When La₄Cu₄O₄Se₃S (P4mm, No. 99) is calculated with r²SCAN, the elastic constant (C11) is 153 GPa, the elastic constant (C12) is 65.1 GPa, the elastic constant (C13) is 57.6 GPa, the elastic constant (C33) is 103 GPa, the elastic constant (C44) is 34.8 GPa and the elastic constant (C66) is 62.4 GPa.

We ran r²SCAN+U on BaNiF₅ (P2₁2₁2₁, No. 19) and found that its elastic constant (C44) is 30.9 GPa, its elastic constant (C55) is 21.1 GPa and its elastic constant (C66) is 37.5 GPa.

We ran r²SCAN+rVV10 on C₁₀H₁₄CoN₈O₂ (P1̄, No. 2) and found that its elastic constant (C24) is 2.9 GPa, its elastic constant (C25) is -4.7 GPa, its elastic constant (C26) is -10.3 GPa, its elastic constant (C34) is 1.7 GPa, its elastic constant (C35) is 1.4 GPa and its elastic constant (C36) is -2.4 GPa.

We ran r²SCAN on Ba₂NF (R3̄m, No. 166) and found that its elastic constant (C11) is 93.5 GPa, its elastic constant (C12) is 36.2 GPa, its elastic constant (C13) is 35.3 GPa, its elastic constant (C33) is 72.7 GPa, its elastic constant (C44) is 24.4 GPa and its elastic constant (C14) is 5.1 GPa.